{"formula": "Nb2Ga", "sg": "I4/mmm", "xc": "PBEsol+DMFT", "maximum PM-phase persistent d-shell moment [μ_B]": 0.157, "largest instantaneous d-shell magnetic moment [μ_B]": 1.741, "ratio of the quasiparticle effective mass to the band mass": 1.121}
{"formula": "lithium niobite (LiNbO2)", "case": "Mn dopant on a Li site, sublattice concentration 1/8", "xc": "PBEsol+DMFT", "maximum PM-phase persistent d-shell moment [μ_B]": 4.789, "largest instantaneous d-shell magnetic moment [μ_B]": 4.811}
{"formula": "MnAl2GeO6", "sg": "R3", "case": "at the lattice parameters of MnAl2SnO6", "xc": "PBEsol+DMFT", "maximum PM-phase persistent d-shell moment [μ_B]": 4.854, "largest instantaneous d-shell magnetic moment [μ_B]": 4.868}
{"formula": "SrNiO2", "sg": "Cmcm", "case": "on the lattice of SrZnO2", "xc": "PBEsol+DMFT", "maximum PM-phase persistent d-shell moment [μ_B]": 1.889, "largest instantaneous d-shell magnetic moment [μ_B]": 1.923}
{"formula": "Mn7Ru", "sg": "I4/mmm", "xc": "PBEsol+DMFT", "maximum PM-phase persistent d-shell moment [μ_B]": 1.153, "largest instantaneous d-shell magnetic moment [μ_B]": 2.348, "ratio of the quasiparticle effective mass to the band mass": 2.026}
{"formula": "Mg3Pd12Al", "sg": "P4/mmm", "xc": "PBEsol+DMFT", "maximum PM-phase persistent d-shell moment [μ_B]": 0.062, "largest instantaneous d-shell magnetic moment [μ_B]": 0.703}
{"formula": "NbWAu2", "sg": "Pmmm", "xc": "PBEsol+DMFT", "maximum PM-phase persistent d-shell moment [μ_B]": 0.147, "largest instantaneous d-shell magnetic moment [μ_B]": 1.739, "ratio of the quasiparticle effective mass to the band mass": 1.048}
{"formula": "Pd2NiSb6", "sg": "P-31m", "case": "(10-10) surface, t_film = 11.4 Å", "xc": "PBEsol+DMFT", "maximum PM-phase persistent d-shell moment [μ_B]": 0.040, "largest instantaneous d-shell magnetic moment [μ_B]": 0.982, "ratio of the quasiparticle effective mass to the band mass": 1.031}
{"formula": "FeCo2Ga", "sg": "Fm-3m", "case": "Au dopant on a Fe site, sublattice concentration 1/8", "xc": "PBEsol+DMFT", "maximum PM-phase persistent d-shell moment [μ_B]": 2.605, "largest instantaneous d-shell magnetic moment [μ_B]": 2.805}
{"formula": "Na2MnSnI6", "sg": "R3", "xc": "PBEsol+DMFT", "maximum PM-phase persistent d-shell moment [μ_B]": 4.841, "largest instantaneous d-shell magnetic moment [μ_B]": 4.858}
{"formula": "MgPtNiAl", "sg": "F-43m", "xc": "PBEsol+DMFT", "maximum PM-phase persistent d-shell moment [μ_B]": 0.128, "largest instantaneous d-shell magnetic moment [μ_B]": 0.932, "ratio of the quasiparticle effective mass to the band mass": 1.247}
{"formula": "Pd2Ni", "sg": "I4/mmm", "case": "(100) surface, t_film = 5.4 Å", "xc": "PBEsol+DMFT", "maximum PM-phase persistent d-shell moment [μ_B]": 0.921, "largest instantaneous d-shell magnetic moment [μ_B]": 1.060}
{"formula": "NbMoRuCo", "sg": "F-43m", "case": "-1.2% [111] uniaxial strain", "xc": "PBEsol+DMFT", "maximum PM-phase persistent d-shell moment [μ_B]": 0.688, "largest instantaneous d-shell magnetic moment [μ_B]": 1.771, "ratio of the quasiparticle effective mass to the band mass": 1.591}
{"formula": "YRu", "sg": "P63/mmc", "xc": "PBEsol+DMFT", "maximum PM-phase persistent d-shell moment [μ_B]": 0.038, "largest instantaneous d-shell magnetic moment [μ_B]": 1.466, "ratio of the quasiparticle effective mass to the band mass": 1.089}
{"formula": "C14 TiCr2", "sg": "P63/mmc", "xc": "PBEsol+DMFT", "maximum PM-phase persistent d-shell moment [μ_B]": 0.158, "largest instantaneous d-shell magnetic moment [μ_B]": 1.998, "ratio of the quasiparticle effective mass to the band mass": 1.252}
{"formula": "CoFePdNi", "sg": "P2/m", "xc": "PBEsol+DMFT", "maximum PM-phase persistent d-shell moment [μ_B]": 2.603, "largest instantaneous d-shell magnetic moment [μ_B]": 2.810}